According to DFT (r2SCAN), Li₇NbO₆ (R3, rhombohedral) has a slope of the CB edge energy vs. temperature at T = 300 K in a fixed cell of -0.33 meV/K, a CBM ZPR (fixed lattice) of -491 meV and a CBM renormalization at 300 K without thermal expansion of -535 meV.
At the DFT (r2SCAN) level, NdTm₃S₆ (P2₁/m, monoclinic) shows a temperature coefficient of the valence band edge at 300 K (fixed lattice) of 0.20 meV/K, a ZPR_v at fixed lattice constants of 68 meV and a VBM renormalization at 300 K without thermal expansion of 103 meV.
According to DFT (r2SCAN), melilite-type Pr₂Be₂GeO₇ has a temperature coefficient of the valence band edge at 300 K (fixed lattice) of 0.43 meV/K, a ZPR_v at fixed lattice constants of 343 meV and a VBM renormalization at 300 K without thermal expansion of 410 meV.
According to DFT (r2SCAN), wurtz-stannite Cu₂CdSiS₄ has a slope of the CB edge energy vs. temperature at T = 300 K in a fixed cell of -0.18 meV/K, a CBM ZPR (fixed lattice) of -43 meV and a CBM renormalization at 300 K without thermal expansion of -79 meV.